{"formula": "tetragonal K2ZnGeO4", "sg": "I-4", "xc": "r2SCAN meta-GGA", "theoretical density [g/cm^3]": 3.84, "ΔE vs. competing phases [meV per atom]": -23, "atomisation energy per atom [eV/atom]": 4.18}
{"formula": "monoclinic HgTh2N2S2", "sg": "C2/m", "xc": "r²SCAN+rVV10", "modulus of rigidity (G) [GPa]": 42}